Calculated properties

r2SCAN run on AlPt8Ti7Si8 (F-43m) finished: unit-cell volume = 1613 Å³, number of formula units Z = 4
r2SCAN run on In4Sr7Ba3 (C2/m) finished: unit-cell volume (28 atoms) = 1237 Å³
MACE-MPA-0 (machine-learned potential) run on PdAuSn (I4mm) finished: unit-cell volume (6 atoms) = 113.1 Å³, volume per atom = 18.86 Å³
HSE06 run on fluorite-type lanthanum dihydride (Fm-3m) finished: unit-cell volume (Z = 4) = 180.5 Å³